r²SCAN+rVV10 gives LiTl₃U₂Se₆ [C2/m] a plasma frequency of 0.54 eV, a root-mean-square Fermi velocity of 1.36 ×10⁵ m/s, a product of resistivity and mean free path of 251 ×10⁻¹⁶ Ω m², a minimum unscreened plasma frequency of 0.17 eV, a largest principal plasma frequency of 0.84 eV and a product of bulk resistivity and mean free path (ρ_0λ) along the optimal axis of 108 ×10⁻¹⁶ Ω m².
r²SCAN+rVV10 with HSE06 band edges predicts that K on Ba's site in BaYAgTe3 [Cmcm] has a trap level E_t − E_v (0/-1) of 0.02 eV and a trap depth E_c − E_t (0/-1) of 1.34 eV.
r2SCAN predicts that NbV7Ru4 [Cm] has a density of electronic states g(E) within roughly 0.4 eV on either side of the Fermi level of 0.776 states/eV per atom, a Voigt–Reuss–Hill shear modulus of 106.8 GPa, a Young's modulus (Voigt–Reuss–Hill average) of 279.7 GPa, a maximum zone-centre phonon frequency ω_max of the modelled cell of 354.0 cm⁻¹, a ΔH_mix relative to V₂Ru (I4/mmm) and Nb₂Ru (I4/mmm) of 25.72 meV/atom and a Poisson's ratio ν_H in the Hill approximation of 0.310.
r²SCAN with the coupling to phonons predicts that TiV₃C₄ [R-3m] (spin-orbit: if heavy) has an electronic heat capacity coefficient calculated with r2SCAN, after any correction for spin-orbit interaction of 17.05 mJ/(mol K²).
r²SCAN with spin–orbit coupling gives p-type conduction in InSbTe₃ [R3m] (remark: The undoped crystal's own electrons and holes change the coefficient by 10 μV/K or more up to 10¹⁹ per cm³ at 300 K, up to 10²⁰ at 600 K and up to 10²⁰ at 900 K, and the second set's often at heavier doping and lower temperature too. Those values, of which some even have their sign reversed, hang on the overlap, and on giving electrons and holes the same relaxation time. r2SCAN can close a real gap. HSE06 gives these bands a gap of 0.12 eV) an absolute Seebeck coefficient S(T = 900 K) at doping level N = 1e+18 cm⁻³ of -69 μV/K, an absolute Seebeck coefficient S(T = 900 K) at doping level N = 1e+19 cm⁻³ of -59 μV/K, an absolute Seebeck coefficient S(T = 900 K) at doping level N = 1e+20 cm⁻³ of 40 μV/K and an absolute Seebeck coefficient S(T = 900 K) at doping level N = 1e+21 cm⁻³ of 102 μV/K.
r²SCAN+rVV10 gives V6WFe [Amm2] (+0.5% biaxial strain in the (001) plane) an average volume per atom of 13.0 Å3/atom.
r2SCAN gives Ti₄As₃ [I-43d] a second-order elastic constant C11 of 277 GPa, a second-order elastic constant C12 of 73.4 GPa and a second-order elastic constant C44 of 64.4 GPa.
PET-OMAD-S (machine-learned potential) gives WMo2Ru5 [Fmm2] a lowest zone-center optical phonon frequency (negative if imaginary) of 91.98 cm⁻¹.
LDA predicts that the (0 1 0) YHOSe surface [P2₁/m] (11.8 Å film) (remark: doubtful: it includes the strain energy of another functional's geometry) has a surface energy γ of 0.86 J/m².
r2SCAN gives Zr2VSi2 [P4/mbm] a mean combined spin moment of each V atom and the polarization it induces of 1.15 μ_B.
SOGGA predicts that RuRhP [F-43m] has a lowest zone-center optical phonon frequency (negative if imaginary) of 220.5 cm⁻¹.
r2SCAN predicts that VMoB₃ [Cmcm] has an average QTAIM atomic volume of V of 8.9 Å^3, an average QTAIM atomic volume of Mo of 11.3 Å^3 and an average QTAIM atomic volume of B of 7.9 Å^3.
r2SCAN gives KCdBO₃ [P6₃/mmc] a closest B–O contact distance of 1.39 Å, a closest Cd–O contact distance of 2.32 Å and a closest K–O contact distance of 2.72 Å.
r2SCAN predicts that InNbTeO₅(TeO₃) [Pca2₁] (at 600 K) has a median heat-carrier speed in the most thermally conductive direction of 1.7 km/s and a median lifetime of heat-carrying phonons along the direction of highest thermal conductivity of 1.0 ps.
HSE06 predicts that SrYGaS₄ [P2₁/m] has a computed minimum direct band gap of 2.79 eV and a computed E_gap with SO coupling of 2.59 eV.
PBEsol gives ordered Sr₀.₅Ca₀.₅Cu [Fm-3m] a density of electronic states g(E) within roughly 0.2 eV on either side of the Fermi level of 0.750 states/eV per atom, a ⟨v_F⟩ of 5.511 10⁵ m/s, a Voigt–Reuss–Hill shear modulus of 19.01 GPa, a Young's modulus (Voigt–Reuss–Hill average) of 48.83 GPa, an elastic constant C11 of 62.37 GPa and an elastic constant C12 of 25.39 GPa.